First-principles data

- Ag₃BiS₂Te₂ [C2, No. 5]: PBEsol volume 28 Å3/atom
- La₄Bi₂S₉ [Pnma, No. 62], Sn_Bi, site 4c at 0.43 0.25 0.44: r2SCAN+rVV10 with HSE06 band edges (0/+) charge transition level above the VBM 0.78 eV, (0/+) charge transition level below the CBM 0.93 eV, (-/0) charge transition level above the VBM 0.79 eV, (-/0) charge transition level below the CBM 0.91 eV
- ordered In₀.₇₅Ga₀.₂₅N [Cm, No. 8], at 300 K: r2SCAN median phonon MFP for thermal transport 240 nm, v_median of heat-carrying phonons 2.7 km s⁻¹, median relaxation time of heat-carrying phonons 84 ps
- Ba2N2F [C2/c], at 300 K: r2SCAN median phonon MFP for thermal transport 12 nm, v_median of heat-carrying phonons 1.8 km s⁻¹, median relaxation time of heat-carrying phonons 6.1 ps
- Ag₂MgGeS₂Se₂ [Fmm2, No. 42]: HSE06 theoretical lowest direct bandgap 1.431 eV
- Co₂Al [Cmcm, No. 63]: r2SCAN site-projected magnetic moment of Al -0.06 Bohr magnetons
- In₅As₃S₃ [Pmm2, No. 25], at 300 K: r2SCAN+rVV10 lattice thermal conductivity κ_L of an individual 100 nm crystallite along the a axis 3.8 W m⁻¹ K⁻¹, grain-interior phonon thermal conductivity parallel to b at 100 nm grain size 1.4 W m⁻¹ K⁻¹, c-axis κ_ph within one 100 nm crystallite 1.9 W m⁻¹ K⁻¹
- Na₂U₂SiO₈F₂ [I4₁/amd, No. 141], holes in the valence band: HSE06 with spin–orbit coupling Seebeck coefficient (1e+18 cm⁻³ doping, 600 K) 676 μV/K, Seebeck coefficient (1e+19 cm⁻³ doping, 600 K) 479 μV/K, Seebeck coefficient (1e+20 cm⁻³ doping, 600 K) 285 μV/K, Seebeck coefficient (1e+21 cm⁻³ doping, 600 K) 104 μV/K
- CaAl₂SiO₆ [Cc, No. 9], Ce_Ca: r2SCAN with HSE06 band edges (remark: further charges may be stable) number of singly occupied orbitals in the +2 charge state 0.00, number of singly occupied orbitals in the +1 charge state 1, number of singly occupied orbitals in the 0 charge state 2
- Cu₂HgSiSe₃S [Cm, No. 8]: r2SCAN optical dielectric constant 10.46, lowest Γ-point optical vibrational wavenumber 34 1/cm, ω_max(Γ) with LO–TO splitting 481 1/cm, dielectric factor 1/ε∞ − 1/ε0 in the Fröhlich coupling 0.0312
- UPt₂In [Fm3̄m, No. 225]: HSE06 (remark: not the ground state) theoretical electronic band gap 0.0 eV
- Mg₅CdZn₂O₈ [P4/mmm, No. 123]: PBEsol lowest zone-centre optic mode frequency (negative when imaginary) 72.98 1/cm, orientationally averaged electronic relative permittivity ε_r,∞ 4.105, direction-averaged n(0) 2.026, extraordinary minus ordinary refractive index -0.037
- Ni3Sn-type MoRh₃: PET-OMAD-S (machine-learned potential) highest Γ-point phonon frequency of the simulation cell 236.3 1/cm
- Sc₂C(011̄1) (P3̄m1) on a GaN(101̄0) (P6₃mc) substrate: r2SCAN+rVV10 with HSE06 band edges (remark: this method failed a lab check: a barrier's change between two metals on one substrate) electron barrier height 0.710 eV, hole barrier height 2.49 eV
- HfPtSi₂ [Cmcm, No. 63]: r2SCAN Drude plasma energy ħΩ_p 3.36 eV, rms Fermi velocity ⟨v_F²⟩^(1/2) 6.70 ×10⁵ m/s, ρ·λ 31.2 ×10⁻¹⁶ Ω m², min. plasma freq. 2.63 eV, largest intraband plasma frequency 3.76 eV, resistivity–mean free path product along the best axis 24.9 ×10⁻¹⁶ Ω m²
- Sr3Au4Zn2 [C2/m]: r2SCAN second-order elastic constant C11 71.9 GPa, second-order elastic constant C12 50.1 GPa, second-order elastic constant C13 36.1 GPa, second-order elastic constant C22 99.8 GPa, second-order elastic constant C23 46.4 GPa, second-order elastic constant C33 83.6 GPa
- FrDyCdSe₃ [Cmcm, No. 63]: HSE06 (remark: 4f levels left out) theoretical electronic band gap 3.0 eV
- Sr₃TaO₆ [P2₁/c, No. 14]: r2SCAN shear modulus 45.8 GPa, Young modulus 120 GPa, negative ratio of transverse to axial strain 0.31, mass density 5.88 g/cm3, bulk modulus B 105 GPa, universal elastic anisotropy index 0.36
- CaCuAuP [P4/nmm, No. 129]: r2SCAN density of states at the Fermi level with spin-orbit coupling 0.36 per eV per atom
- Cu₂WS₄/MoTe₂ heterobilayer: r2SCAN+rVV10 with HSE06 band edges barrier height for electrons going from the bottom layer to the top layer -0.085 eV
- BaTi2F10 [C2/c], self-trapped hole: r2SCAN polaron stabilization energy 1.91 eV, height of the level above the top of the valence band 4.35 eV, structural distortion energy ΔE_dist 2.44 eV
- NaAlSbH [R3̄m, No. 166]: HSE06 theoretical smallest direct band-gap energy E_g,dir 2.73 eV, theoretical electronic band gap E_g with SOC included 1.94 eV, theoretical SOC-corrected minimum direct gap 2.53 eV
- zircon ScVO₄, Oᵢ: r2SCAN with HSE06 band edges zero-phonon energy for hole capture at a centre of charge -2 2.54 eV, relaxation energy for hole capture in charge state -2 1.24 eV, average phonon energy for hole capture in charge state -2 46 meV, HR factor S, lower limit (h⁺ capture, charge state -2) 27.2, classical nonradiative hole-trapping barrier (defect charge -2 before capture) 0.34 eV, emission peak energy for radiative hole capture in charge state -2 1.30 eV
- B₃AsPSb [Cm, No. 8]: PBEsol (remark: doubtful) static relative permittivity 11